When ZnNiAu2O6 [C2/c] is calculated with DFT-HSE06, the calculated gap of one spin is 3.15 eV.
When potassium copper plutonium chloride (K3Cu2PuCl9) [C2/m] is calculated with DFT-HSE06, the calculated gap of one spin is 4.90 eV.
When La7AgMn8O23 [Amm2] is calculated with DFT-HSE06, the calculated gap of one spin is 4.04 eV.
We ran DFT-HSE06 on rubidium sodium nickel chloride (Rb3NaNi2Cl9) [P-3m1] and found that its calculated gap of one spin is 3.29 eV.
We ran DFT-HSE06 on cesium manganese hafnium sulfide (CsMnHfS3) [Cmcm] and found that its calculated gap of one spin is 2.10 eV.
When KGeF6 [R-3m] is calculated with DFT-HSE06, the calculated gap of one spin is 9.47 eV.
We ran DFT-HSE06 on rhodium tin sulfide (RhSn4S8) [R-3m] and found that its calculated gap of one spin is 1.20 eV.
We ran DFT-HSE06 on lanthanum nickel nitride (La2NiN3) [Immm] and found that its calculated gap of one spin is 1.20 eV.